Calculated properties

According to r2SCAN+rVV10, BaSeS3 [#11] has a CBM effective mass of 0.47 m0.

According to dielectric-dependent PBE0, the GaSb/a-Al0.6Ti0.4O1.7 interface (remark: a learned potential made the glass; this method failed its lab check) has a calculated dielectric film band gap (Eg) of 5.853 eV.

According to r2SCAN, the (11-21) surface of HoCuIn [P-62m] (ending in 2 Cu over 2 Ho and, on the other side, ending in CuIn over Ho) has a mean surface excess energy per unit area of 1.22 J/m² and a tensile surface stress averaged over both faces and all in-plane directions of 1.1 N/m.

At the r2SCAN level, MnPd11 [#71] shows a B0 of 177 GPa.

At the r2SCAN+rVV10 level, RbAg4Cl7 [#71] shows an abs. cross section per particle volume (small sphere in water, 400–700 nm) of 7.4 μm²/μm³ and an abs. cross section per particle volume (small sphere in water, 700–1350 nm) of 39 μm²/μm³.

According to r2SCAN, NbZrTi2N4 [#25] (on the lattice of HfZrTi2N4) has a room-temperature resistivity of 34.6 micro-ohm cm.

At the r2SCAN+U level, ZnCoGe2O6 [#2] shows an elastic constant C24 of 15.1 GPa, an elastic constant C25 of -6.7 GPa, an elastic constant C26 of -39.8 GPa, an elastic constant C34 of 13.8 GPa, an elastic constant C35 of -38.9 GPa and an elastic constant C36 of -7.4 GPa.

According to r2SCAN+rVV10, Zn3TeSe2O4 [P21] has a V/N of 17.0 Å³/atom.